| crystal | symmetry | functional | result |
|---|---|---|---|
| cubic NiFe3 | #223 | r2SCAN meta-GGA | nearest neighbours (Fe–Fe) 2.27 Å; nearest neighbours (Fe–Ni) 2.54 Å |
| monoclinic Ag2O5S | #12 | r2SCAN meta-GGA | nearest neighbours (S–O) 1.45 Å; nearest neighbours (Ag–O) 2.01 Å |
| triclinic Ta2LaO5N | #1 | r2SCAN meta-GGA | nearest neighbours (Ta–N) 1.87 Å; nearest neighbours (Ta–O) 1.89 Å; nearest neighbours (La–O) 2.39 Å |
| monoclinic HgPbK2O4 | #10 | r2SCAN meta-GGA | nearest neighbours (Pb–O) 2.18 Å; nearest neighbours (Hg–O) 2.37 Å; nearest neighbours (K–O) 2.64 Å |
| trigonal VNb2Te2Se4 | #156 | r2SCAN+rVV10 | nearest neighbours (Nb–Se) 2.61 Å; nearest neighbours (V–Te) 2.69 Å |
| trigonal Au2NpRbSb2 | #164 | r2SCAN+rVV10 | nearest neighbours (Au–Sb) 2.71 Å; nearest neighbours (Np–Au) 3.20 Å; nearest neighbours (Rb–Sb) 3.73 Å |
| tetragonal In2CaSb | #123 | r2SCAN+rVV10 | nearest neighbours (Ca–Sb) 3.22 Å; nearest neighbours (In–In) 3.22 Å |
| orthorhombic RuNbTe4 | #31 | r2SCAN+rVV10 | nearest neighbours (Ru–Te) 2.66 Å; nearest neighbours (Nb–Te) 2.67 Å |
| LiAl2(OH)6Cl | P63/mcm | r2SCAN+rVV10 | nearest neighbours (O–H) 0.97 Å; nearest neighbours (Al–O) 1.89 Å; nearest neighbours (Li–O) 2.10 Å; nearest neighbours (H–Cl) 2.29 Å |
| rhombohedral Co3Sb4O6F6 | #146 | r2SCAN+U | nearest neighbours (Sb–O) 1.99 Å; nearest neighbours (Co–F) 2.04 Å |
| monoclinic KRbSiTe2S | #12 | r2SCAN+rVV10 | nearest neighbours (Si–S) 2.20 Å; nearest neighbours (Si–Te) 2.45 Å; nearest neighbours (K–Te) 3.45 Å; nearest neighbours (Rb–Te) 3.62 Å |
| trigonal TcNiBr6 | #162 | r2SCAN+U+rVV10 | nearest neighbours (Tc–Br) 2.52 Å; nearest neighbours (Ni–Br) 2.55 Å |